Computed values

Formula, Space group, Method, Remark, Result
tetragonal B4 C4 Ca1 Sr1, P4/nbm, HSE06 hybrid DFT, -, unit cell volume (20 atoms) 224.2 Å³; volume per atom 11.21 Å³
orthorhombic Cl1 F6 O2 Os1, Pmmn, r2SCAN+rVV10, -, unit-cell volume (Z = 2) 283.4 Å³
monoclinic Hf1 S4 Sn1, P2/m, SevenNet-l3i5+D3(BJ) (machine-learned potential), -, volume of the unit cell (6 atoms) 132.5 Å³
monoclinic nickel pyrovanadate (Ni₂V₂O₇), C2/c, PET-OMat-S (machine-learned potential), not the ground state, volume of the conventional unit cell (44 atoms) 611.6 Å³
orthorhombic Ga2 In2 N1 Sb3, Pmm2, r2SCAN meta-GGA, -, unit cell volume 210.0 Å³; number of atoms in the cell 8
LiLaCdSb2, Pmmm, AM05, -, unit cell volume (Z = 1) 127.8 Å³
tetragonal Co2 Ni1 Pt1, I4/mmm, EAM (force field), -, cell volume 93.92 Å³; number of atoms in the cell 8
KTl6VO6, R-3m, PBE+U, -, unit cell volume (hexagonal axes) 989.1 Å³; number of formula units Z 3; volume per atom 23.55 Å³
hexagonal Mn1 Si1 Ta1, P6̄2m, DFT (PBEsol), -, cell volume 119.8 Å³; number of formula units Z 3
rhombohedral Bi2 O6 Ru1 Ti1, R3, r2SCAN meta-GGA, -, "conventional cell volume (hexagonal axes, 30 atoms) 365.0 Å³"
monoclinic Ga2 Mg1 O6 Ti1, P2/c, r2SCAN+rVV10, -, cell volume V (Z = 4) 413.6 Å³
monoclinic Ag1 S1 Se1 Y1, P2₁, r2SCAN meta-GGA, -, unit cell volume (8 atoms) 185.9 Å³
cubic La2 O4 Yb1, Fd3̄m, r2SCAN meta-GGA, -, cell volume V (56 atoms) 1028 Å³
orthorhombic Fe5 Pd1 Pt4, Pmmm, MACE-MPA-0 (machine-learned potential), -, unit cell volume (Z = 1) 140.8 Å³
Na7Al3O8, P-1, r2SCAN meta-GGA, -, cell volume V 457.9 Å³; number of atoms in the cell 36
PrCr4In8, I4/mmm, DFT (PBE), -, conventional cell volume (Z = 2) 563.7 Å³
tetragonal Ni2 O11 Te2 W4, I4/mmm, r2SCAN meta-GGA, -, cell volume 597.7 Å³; number of formula units Z 2
CsNbN2, I-42d, DFT (PBE), -, unit cell volume 346.9 Å³; number of atoms in the cell 16
hexagonal Fe3 Ga1 Ta2, P6₃/mmc, r2SCAN meta-GGA, -, unit cell volume (Z = 2) 163.9 Å³
Sc2Ga3AlN6, P3m1, DFT (PBEsol), -, cell volume V 118.1 Å³; number of formula units Z 1; volume per atom 9.838 Å³
monoclinic Ge1 O6 Si1 Sn1, P2, DFT (PBE), -, cell volume V (Z = 1) 160.1 Å³
CeAu2Ga2, I4/mmm, PET-OMat-S (machine-learned potential), -, unit cell volume (10 atoms) 211.9 Å³; volume per atom 21.19 Å³
monoclinic Bi1 P1 Ta7, C2/m, r2SCAN+rVV10, -, unit cell volume (72 atoms) 1336 Å³
ZnMg3, P63/mmc, r2SCAN meta-GGA, -, cell volume 155.9 Å³; number of atoms in the cell 8; volume per atom 19.49 Å³
orthorhombic Eu5 S12 Sn3, Pmc2₁, r2SCAN meta-GGA, -, conventional cell volume 923.2 Å³; number of atoms in the cell 40
Mg5CdSSe5, P31m, DFT (PBEsol), -, conventional cell volume 310.2 Å³; number of formula units Z 1; volume per atom 25.85 Å³
monoclinic Eu1 Hf1 O8 P2, C2/m, r2SCAN meta-GGA, -, unit cell volume (24 atoms) 331.9 Å³
cubic Cu1 Ni2 Sn1, F4̄3m, r2SCAN+rVV10, -, volume of the conventional unit cell 206.8 Å³; number of atoms in the cell 16
orthorhombic Pt4 Rh3, Immm, r2SCAN meta-GGA, -, volume of the conventional unit cell (14 atoms) 205.4 Å³; volume per atom 14.67 Å³
L12 ZrIr₃, -, SevenNet-l3i5 (machine-learned potential), -, unit cell volume 63.34 Å³; number of atoms in the cell 4
orthorhombic Co1 Fe3 Ni8, Fmmm, HSE06 hybrid DFT, -, unit cell volume 539.4 Å³; number of atoms in the cell 48
VCrB2, Cm, r2SCAN meta-GGA, -, cell volume 274.9 Å³; number of atoms in the cell 32